DFT results

## HfZrSi (space group Fmmm, no. 69)
r²SCAN results
total magnetic moment per formula unit: 0.00 μB

## SrCu (space group P6₃/mmc, no. 194)
optB86b-vdW results
total magnetic moment per formula unit: 0.00 μB